First-principles data

- Ir3Ge7 (Im-3m): r²SCAN + SOC (remark: The undoped crystal's own electrons and holes change the coefficient by 10 μV/K or more up to 10²¹ per cm³ at 300 K, up to 10²¹ at 600 K and up to 10²¹ at 900 K, and the second set's often at heavier doping and lower temperature too. Those values hang on the overlap, and on giving electrons and holes the same relaxation time. HSE06 gives these bands no gap) intrinsic Seebeck coefficient at 300 K with DOS scattering -16 uV/K, intrinsic Seebeck coefficient at 600 K with DOS scattering -16 uV/K, intrinsic Seebeck coefficient at 900 K with DOS scattering -9 uV/K
- Ag2HgSnS4 (I-42m): r²SCAN + SOC (remark: The undoped crystal's own electrons and holes change the coefficient by 10 μV/K or more up to 10¹⁹ per cm³ at 600 K and up to 10²⁰ at 900 K, and the second set's often at heavier doping and lower temperature too. Those values, of which some even have their sign reversed, hang on the gap, and on giving electrons and holes the same relaxation time. r2SCAN usually makes a gap too narrow. HSE06 gives these bands a gap of 0.96 eV) intrinsic Seebeck coefficient at 300 K with DOS scattering -450 uV/K, intrinsic Seebeck coefficient at 600 K with DOS scattering -209 uV/K, intrinsic Seebeck coefficient at 900 K with DOS scattering -135 uV/K
- SrCaSn (Pnma): HSE06 + SOC intrinsic Seebeck coefficient at 300 K with DOS scattering -808 uV/K, intrinsic Seebeck coefficient at 600 K with DOS scattering -443 uV/K, intrinsic Seebeck coefficient at 900 K with DOS scattering -291 uV/K
- trigonal Sr<sub>3</sub>Te<sub>2</sub>S (P-3m1): r²SCAN + SOC intrinsic Seebeck coefficient at 900 K with DOS scattering -108 uV/K
- BiRhO3 (Pnma): HSE06 + SOC intrinsic Seebeck coefficient at 900 K with DOS scattering -534 uV/K
- kesterite Ag<sub>2</sub>ZnSiSe<sub>4</sub>: r²SCAN + SOC intrinsic Seebeck coefficient at 900 K with DOS scattering -698 uV/K
- monoclinic Sr<sub>2</sub>Mg<sub>2</sub>P<sub>3</sub> (C2/m): HSE06 + SOC intrinsic Seebeck coefficient at 600 K with DOS scattering -108 uV/K, intrinsic Seebeck coefficient at 900 K with DOS scattering -63 uV/K
- orthorhombic MoGe<sub>2</sub>: r²SCAN + SOC (remark: The undoped crystal's own electrons and holes change the coefficient by 10 μV/K or more up to 10²¹ per cm³ at 300 K, up to 10²¹ at 600 K and up to 10²¹ at 900 K, and the second set's often at heavier doping and lower temperature too. Those values, of which some even have their sign reversed, hang on the overlap, and on giving electrons and holes the same relaxation time) intrinsic Seebeck coefficient at 300 K with DOS scattering -24 uV/K, intrinsic Seebeck coefficient at 600 K with DOS scattering -39 uV/K, intrinsic Seebeck coefficient at 900 K with DOS scattering -50 uV/K
- monoclinic La<sub>2</sub>N<sub>2</sub>S (C2/c): r²SCAN + SOC (remark: The undoped crystal's own electrons and holes change the coefficient by 10 μV/K or more up to 10¹⁹ per cm³ at 900 K, and the second set's often at heavier doping and lower temperature too. Those values hang on the gap, and on giving electrons and holes the same relaxation time. r2SCAN usually makes a gap too narrow. HSE06 gives these bands a gap of 1.26 eV) intrinsic Seebeck coefficient at 600 K with DOS scattering -395 uV/K, intrinsic Seebeck coefficient at 900 K with DOS scattering -88 uV/K
- hexagonal PrCuSn (P6<sub>3</sub>/mmc): HSE06 intrinsic Seebeck coefficient at 300 K with DOS scattering 11 uV/K, intrinsic Seebeck coefficient at 600 K with DOS scattering 19 uV/K, intrinsic Seebeck coefficient at 900 K with DOS scattering 23 uV/K
- rhombohedral Tl<sub>3</sub>SbS<sub>3</sub> (R3m): HSE06 + SOC intrinsic Seebeck coefficient at 900 K with DOS scattering -584 uV/K
- tetragonal Zr<sub>2</sub>Pd<sub>2</sub>InBi (I-42d): HSE06 + SOC intrinsic Seebeck coefficient at 300 K with DOS scattering -488 uV/K, intrinsic Seebeck coefficient at 600 K with DOS scattering -292 uV/K, intrinsic Seebeck coefficient at 900 K with DOS scattering -234 uV/K
- cubic LiAlGe (F-43m): r²SCAN + SOC (remark: The undoped crystal's own electrons and holes change the coefficient by 10 μV/K or more up to 10¹⁸ per cm³ at 300 K, up to 10¹⁹ at 600 K and up to 10²⁰ at 900 K, and the second set's often at heavier doping and lower temperature too. Those values hang on the gap, and on giving electrons and holes the same relaxation time. r2SCAN usually makes a gap too narrow. HSE06 gives these bands a gap of 0.35 eV) intrinsic Seebeck coefficient at 300 K with DOS scattering 42 uV/K, intrinsic Seebeck coefficient at 600 K with DOS scattering -28 uV/K, intrinsic Seebeck coefficient at 900 K with DOS scattering -37 uV/K
- NiAs-type MgTe (P6<sub>3</sub>/mmc): HSE06 + SOC intrinsic Seebeck coefficient at 600 K with DOS scattering -871 uV/K, intrinsic Seebeck coefficient at 900 K with DOS scattering -643 uV/K
- tetragonal Ca<sub>4</sub>In<sub>2</sub>N (I4<sub>1</sub>/amd): HSE06 + SOC intrinsic Seebeck coefficient at 300 K with DOS scattering -12 uV/K, intrinsic Seebeck coefficient at 600 K with DOS scattering -13 uV/K, intrinsic Seebeck coefficient at 900 K with DOS scattering -13 uV/K
- orthorhombic CuInTeS (I2<sub>1</sub>2<sub>1</sub>2<sub>1</sub>): r²SCAN + SOC (remark: The undoped crystal's own electrons and holes change the coefficient by 10 μV/K or more up to 10¹⁸ per cm³ at 300 K, up to 10¹⁹ at 600 K and up to 10²⁰ at 900 K, and the second set's often at heavier doping and lower temperature too. Those values, of which some even have their sign reversed, hang on the gap, and on giving electrons and holes the same relaxation time. r2SCAN usually makes a gap too narrow. HSE06 gives these bands a gap of 0.71 eV) intrinsic Seebeck coefficient at 300 K with DOS scattering -246 uV/K, intrinsic Seebeck coefficient at 600 K with DOS scattering -123 uV/K, intrinsic Seebeck coefficient at 900 K with DOS scattering -85 uV/K